Calculated properties

1. ZnMnF4 (P21/c): HSE06 high-frequency dielectric constant 2.29, refr. index 1.51, n_max − n_min 0.031, reflectance in the transparent region below the gap 0.042, electronic dipole polarizability 5.32 Å³ per formula unit
2. BaCa2Sn (Cmcm), +0.8% biaxial strain in the (001) plane: BEEF-vdW calculated bandgap 0.0 eV
3. Pt2HfMg (No. 63): r2SCAN Vzz(Mg) 0.78 ×10²¹ V/m², Mg-site field-gradient asymmetry parameter 0.53, magnitude of CQ(Mg) 3.74 MHz, highest ν_NQR(Mg) 1.07 MHz, Hf-site field-gradient asymmetry parameter 0.53
4. BeCu2SiTeSe3 (P1): PBEsol (remark: doubtful) electron effective mass 0.26 m0
5. CsAcO2 (P63/mmc): r2SCAN convex hull distance ΔE_hull 0.0 meV per atom, E_coh 5.21 eV atom⁻¹, D_calc 7.13 g/cm^3, DFT+SOC formation energy -2.734 eV atom⁻¹
6. HfSrS2(10-10) slab (No. 194): r2SCAN WF 3.1 eV
7. TaAgRb2S4 (No. 70): r2SCAN+rVV10 calculated lowest direct bandgap 2.81 eV, calculated Eg (with SOC) 2.79 eV
8. InSc2YN4 (No. 123): PET-MAD-S 1.6 (machine-learned potential) lowest zone-center optical phonon frequency (negative if imaginary) 133.2 1/cm
9. C22H32S4 (No. 2): r2SCAN with spin–orbit coupling spin-splitting energy ΔE (VB) 0.00 meV, k-linear spin-splitting coefficient of the valence band 0.00 eV Å, conduction-band spin splitting 0.00 meV, conduction band spin splitting parameter αc 0.00 eV Å
10. ZrxCr1−xO2 (x = 0.875) (No. 14), disordered solid solution: r2SCAN mean first-shell distance R for Zr–O pairs 2.15 Å, mean first-shell distance R for Cr–O pairs 2.05 Å
11. ZrPbO4 (I-4m2): PBEsol (remark: without LO-TO splitting) ω_max(Γ) 644 1/cm
12. Zr3Ru2IrGa3 (P-62m): r2SCAN interband part of Im ε(ω) at a photon energy of 3 eV 19, interband part of Im ε(ω) at a photon energy of 5 eV 14